Simulation summary

Compound & Space group & Case & Theory & Result \\
\hline
rhombohedral Gd1 Ir3 O12 Ra4 & R-3m, no. 166 & - & r2SCAN & V/N 15 Å3/atom \\
monoclinic Fe3 Ni1 P4 & Pm, no. 6 & - & r2SCAN & modulus of rigidity 124 GPa; Young's modulus E 297 GPa \\
tetragonal Al1 Au3 Sn4 Sr2 & P-4m2, no. 115 & - & r2SCAN & ε″ (interband, 0.5 eV) 41; ε″ (interband, 0.75 eV) 24; ε″ (interband, 1 eV) 18; ε″ (interband, 1.25 eV) 11; ε″ (interband, 1.5 eV) 17; ε″ (interband, 2 eV) 20 \\
CuAl3As2Se2 & P-4m2 & F on Se's site, in the growth that favours it most & r²SCAN with HSE06 band edges & defect formation energy of the +1 charge state for EF at the valence band edge 1.37 eV; defect formation energy of the -1 charge state for EF at the valence band edge 4.10 eV \\
monoclinic Ag2 Mg1 Mn1 O4 & P2/m, no. 10 & -2.25% biaxial strain in the (001) plane & PBEsol+DMFT & largest persistent d-electron local moment in the paramagnet 2.965 Bohr magnetons; highest instantaneous on-site magnetic moment of the d electrons 3.159 Bohr magnetons \\
monoclinic Ca1 Cu2 F6 & C2/m, no. 12 & - & HSE06 & computed min. direct gap 5.03 eV \\
tetragonal Nb1 O4 Sr2(1 1 0) surface & I4/mmm, no. 139 & - & PBEsol & surface energy 1.1 J/m2 \\
LiEu4(CN2)3I3 & P63/mmc & (10-10) surface, ending in Eu over EuN4, from the bulk band edges & HSE06 & surface ionization potential (IP) 1.9 eV \\